First-principles data

The point defect Ba_K in K2Ge(IO3)6 (space group R-3, no. 148) (in equilibrium with the competing phases the host would decompose into) was studied in r²SCAN with HSE06 band edges (remark: further charges may be stable), where its ΔE_f(q = +1) with the Fermi energy at the VBM equals -1.51 eV. Within r²SCAN with HSE06 band edges, the point defect V_Au in Au3ScO6 (space group P-1, no. 2) (Wyckoff position 1e at (0.5, 0.5, 0), chemical potentials fixed by the host's decomposition products) (remark: further charges may be stable) is found to have a ΔE_f(q = +1) with the Fermi energy at the VBM of 2.92 eV, a ΔE_f(q = -1) with the Fermi energy at the VBM of 4.96 eV and a ΔE_f(q = -3) with the Fermi energy at the VBM of 8.01 eV. Within r²SCAN+rVV10 with HSE06 band edges, the point defect F_Te in GST124 (space group R3m, no. 160) (Wyckoff site 3a, (x, y, z) = (0, 0, 0.11), atomic chemical potentials minimizing the defect formation energy) is found to have a ΔE_f(q = +1) with the Fermi energy at the VBM of 1.08 eV, a ΔE_f(q = 0) with the Fermi energy at the VBM of 1.04 eV and a ΔE_f(q = -1) with the Fermi energy at the VBM of 1.04 eV. The point defect S_i in alpha-tin monosulfide (space group Pnma, no. 62) (under the most favorable growth conditions for the defect) was studied in r²SCAN+rVV10 with HSE06 band edges (remark: further charges may be stable), where its ΔE_f(q = 0) with the Fermi energy at the VBM equals 2.20 eV, its ΔE_f(q = -1) with the Fermi energy at the VBM equals 3.49 eV and its ΔE_f(q = -2) with the Fermi energy at the VBM equals 4.26 eV.